Computed values

| crystal | symmetry | case | method | result |
|---|---|---|---|---|
| Li2Mg2TlGaO6 | C2 | +1.5% biaxial strain in the (001) plane, other dimensions held | DFT (PBEsol) | lowest ω_opt(Γ) (< 0 if imaginary) 119.4 cm⁻¹; mean clamped-ion dielectric constant 4.535; mean long-wavelength refractive index 2.130 |
| Ca2In2S5 (calcium indium sulfide) | No. 164 | (0001) biaxial strain, ε = -1.6% | HSE06+D3 | lowest ω_opt(Γ) (< 0 if imaginary) 27.31 cm⁻¹ |
| Ni3Ag2Bi | P-6m2 | on the lattice of Ni3In2Bi | DFT (PBEsol) | lowest ω_opt(Γ) (< 0 if imaginary) 34.68 cm⁻¹ |
| Si5GeSn4 | No. 119 | at 4 GPa | DFT (PBEsol) | lowest ω_opt(Γ) (< 0 if imaginary) 48.48 cm⁻¹ |
| La3CuSnSe7 | P63 | - | DFT (PBEsol) | lowest ω_opt(Γ) (< 0 if imaginary) 41.31 cm⁻¹ |
| WAlS4 (tungsten aluminum sulfide) | No. 65 | - | r2SCAN meta-GGA | lowest ω_opt(Γ) (< 0 if imaginary) -157.2 cm⁻¹ |
| SrPt5 | P6/mmm | - | DFT (PBEsol) | lowest ω_opt(Γ) (< 0 if imaginary) 63.22 cm⁻¹; phonon resistivity ρ_ph perpendicular to c at T = 300 K 18.70 uOhm cm; phonon resistivity ρ_ph parallel to c at T = 300 K 12.62 uOhm cm; electron-phonon interaction constant lambda 0.298; conduction-electron mean free path at 300 K 8.412 nm |
| MgHg3S2Te2 | No. 160 | - | PET-MAD-S 1.6 (machine-learned potential) | lowest ω_opt(Γ) (< 0 if imaginary) 11.52 cm⁻¹ |
| LiSr2PO | P4/mmm | - | SevenNet-0+D3(BJ) (machine-learned potential) | lowest ω_opt(Γ) (< 0 if imaginary) 58.32 cm⁻¹ |
| MgRhSb (magnesium rhodium antimonide) | No. 216 | - | HISS | lowest ω_opt(Γ) (< 0 if imaginary) 172.8 cm⁻¹ |
| CaMg5P4 (calcium magnesium phosphide) | No. 164 | - | r2SCAN meta-GGA | lowest ω_opt(Γ) (< 0 if imaginary) 88.43 cm⁻¹; isotropic average of the lattice thermal conductivity tensor at 300 K 3.155 W/m-K; lattice thermal conductivity perpendicular to the c axis at 300 K 3.256 W/m-K; c-axis component of the lattice thermal conductivity tensor at 300 K 2.955 W/m-K; isotopically pure lattice thermal conductivity κ_pure at 300 K, averaged over x, y and z 3.196 W/m-K |
| SrThF6 (strontium thorium fluoride) | No. 148 | - | r2SCAN meta-GGA | lowest ω_opt(Γ) (< 0 if imaginary) 25.19 cm⁻¹ |
| B2NP | No. 156 | at 8 GPa | r2SCAN meta-GGA | lowest ω_opt(Γ) (< 0 if imaginary) 283.6 cm⁻¹ |
| Bi2TlO4F | No. 12 | - | r2SCAN+D3(BJ)-ATM | lowest ω_opt(Γ) (< 0 if imaginary) 51.82 cm⁻¹; mean clamped-ion dielectric constant 5.943; mean long-wavelength refractive index 2.438 |
| Mg4LaAg intermetallic | No. 123 | - | MACE-MPA-0 (machine-learned potential) | lowest ω_opt(Γ) (< 0 if imaginary) 56.83 cm⁻¹ |
| wolframite-type ScTaO4 | - | (010) biaxial strain, ε = -0.75% | SevenNet-0 (machine-learned potential) | lowest ω_opt(Γ) (< 0 if imaginary) 98.29 cm⁻¹ |